formula; symmetry; functional; remark; result
rhombohedral WCu; R-3m; SevenNet-0 (machine-learned potential); -; "conventional cell volume (hexagonal axes, Z = 3) 88.21 Å³; volume per atom 14.70 Å³"
tetragonal W11Ru4; P42/mnm; r2SCAN; -; "cell volume (30 atoms) 462.0 Å³; volume per atom 15.40 Å³"
tetragonal NbTiC2; P4/mmm; HSE06; -; "cell volume 42.14 Å³; number of formula units Z 1; volume per atom 10.54 Å³"
Y2RhAu3Al4; P-4m2; r2SCAN; -; "conventional cell volume 188.8 Å³; number of atoms in the cell 10; volume per atom 18.88 Å³"
Mg3Pd4Au; Pmmm; r2SCAN; -; "unit cell volume 126.2 Å³; number of formula units Z 1"
IrPtZn2; P4/mmm; revTPSS; -; "cell volume V 54.24 Å³; number of atoms in the cell 4; volume per atom 13.56 Å³"
La16FeIr7O48; P-1; r2SCAN; -; "cell volume V 1046 Å³; number of formula units Z 1; volume per atom 14.53 Å³"
HfReTc; Imma; r2SCAN; -; cell volume (12 atoms) 202.9 Å³
TiTa2WN4; P3m1; SCAN+rVV10; -; cell volume (Z = 1) 82.12 Å³
monoclinic AgAl7; C2/m; AM05; -; unit-cell volume (16 atoms) 258.7 Å³
tetragonal Co4Cu5; I4/mmm; r2SCAN; -; unit cell volume (Z = 2) 201.6 Å³
YAgS2; P3m1; SCAN; -; unit cell volume (4 atoms) 92.69 Å³
orthorhombic LaTaN2O; Ima2; r2SCAN-L; -; unit cell volume (Z = 4) 265.8 Å³
triclinic CH3N3O2Se; P-1; r2SCAN+D3(BJ)-ATM; -; volume of the conventional unit cell (Z = 2) 234.7 Å³
Sn3Pt2S8Se2; P3m1; LDA; doubtful: it relaxed to a cell whose proportions differ from the given one's by over 8%; "cell volume V (Z = 1) 302.1 Å³; volume per atom 20.14 Å³"
monoclinic LiBiS; P21/m; r2SCAN+rVV10; -; "cell volume V 145.5 Å³; number of formula units Z 2"
tetragonal Zn3SnSeTe3; P4/mmm; PBEsol; -; "unit-cell volume (Z = 1) 191.7 Å³; volume per atom 23.96 Å³"
orthorhombic BaCuSb; Cmcm; HISS; -; "cell volume V (12 atoms) 352.3 Å³; volume per atom 29.35 Å³"
TaTiCo2; P4/mmm; PBEsol; -; "volume of the conventional unit cell (Z = 1) 52.94 Å³; volume per atom 13.23 Å³"
CoCu2; P-3m1; PBEsol; -; cell volume V (3 atoms) 32.96 Å³
WSn2S4Se2; C2/m; rev-vdW-DF2; -; "unit cell volume (18 atoms) 407.5 Å³; volume per atom 22.64 Å³"
tetragonal Hf3Zn2In; P4/mmm; r2SCAN; -; unit-cell volume (6 atoms) 113.5 Å³
orthorhombic ordered Cd0.25Zn0.75S; Amm2; r2SCAN; -; volume of the conventional unit cell (16 atoms) 335.2 Å³
PaON; Pnma; r2SCAN; -; "cell volume 151.3 Å³; number of formula units Z 4; volume per atom 12.61 Å³"
orthorhombic Ba2Pd3; Immm; HISS; -; "cell volume 257.6 Å³; number of atoms in the cell 10"
BaSr2TeS2; Cc; r2SCAN; -; "conventional cell volume (Z = 4) 789.9 Å³; volume per atom 32.91 Å³"
orthorhombic Sr2HfTe4; Pbam; r2SCAN+rVV10; -; volume of the conventional unit cell (14 atoms) 484.4 Å³
monoclinic In3AlN3As; Pm; PET-OMat-S+D3(BJ) (machine-learned potential); -; volume of the unit cell (8 atoms) 135.9 Å³
NaMgGaH6; P-31c; r2SCAN; -; "unit cell volume (Z = 2) 198.5 Å³; volume per atom 11.03 Å³"
monoclinic Sc2GaAl2Sb5; Cm; PET-OMat-S+D3(BJ) (machine-learned potential); -; "cell volume 622.2 Å³; number of atoms in the cell 20"
orthorhombic Ga3Al2As5; Imm2; GFN1-xTB (tight binding); -; "unit cell volume 461.2 Å³; number of formula units Z 2"
monoclinic CrMoFe2As4; Pm; HSE06; -; "cell volume 126.2 Å³; number of atoms in the cell 8"